Simulation summary

Er-Pt compound ErPt5 [#191]
functional: PBEsol
remark: other calculations of this phase find no net moment
total spin moment per formula unit: 2.62 μB

OsReO6 (osmium rhenium oxide) [#123]
functional: PBEsol
total spin moment per formula unit: 0.00 μB

LiMnF3 (lithium manganese fluoride) [#182]
functional: r²SCAN+U
total spin moment per formula unit: 0.00 μB

YPtSi (yttrium platinum silicide) [#187]
functional: r2SCAN
total spin moment per formula unit: 0.00 μB

Tm-Cu-Hg compound Tm2Cu2Hg [#127]
functional: r2SCAN
remark: 4f moments left out
total spin moment per formula unit: 0.17 μB

vanadium diselenide [#186]
functional: HSE06+D3(BJ)
remark: another spin order may be lower
total spin moment per formula unit: 1.00 μB

monoclinic HfO2 [P21/c]
functional: HSE06
total spin moment per formula unit: 0.00 μB

Ho-Al compound HoAl [#57]
functional: r2SCAN
remark: 4f moments left out
total spin moment per formula unit: 0.00 μB

Li2CuSb (lithium copper antimonide) [#216]
functional: HSEsol
total spin moment per formula unit: 0.00 μB

Gd-Ni-Al compound GdNiAl [#189]
functional: r2SCAN
total spin moment per formula unit: 7.35 μB

SrMg2Bi2 [P-3m1]
functional: r2SCAN
total spin moment per formula unit: 0.00 μB

ferrous oxide [#63]
functional: SCAN+rVV10
total spin moment per formula unit: 0.00 μB

CsCl-type RhFe
functional: WC
total spin moment per formula unit: 4.24 μB

Fe3CoB4 (iron cobalt boride) [#44]
functional: PBEsol
remark: another spin order may be lower
total spin moment per formula unit: 4.05 μB

MgTa2O5 (magnesium tantalum oxide) [#12]
functional: r2SCAN
total spin moment per formula unit: 0.00 μB

Ba2NiPt4Ge3 (barium nickel platinum germanide) [#115]
functional: r2SCAN
total spin moment per formula unit: 0.00 μB